crystal  space group  system  functional  out-of-plane strain normal to (0001) [%]
trigonal Cs2F6Mn  P-3m1  +1% equibiaxial strain in (0001)  GGA-PBEsol  -0.910
RbCrF6  R-3  -3.6% biaxial strain in the (0001) plane  r2SCAN meta-GGA  1.716
Hf2Nb2WC5  R3m  +0.8% biaxial strain in the (0001) plane  r2SCAN meta-GGA  -0.482
hexagonal AlCo5  P-62m  -2% equibiaxial strain in (0001)  GGA-PBEsol  1.223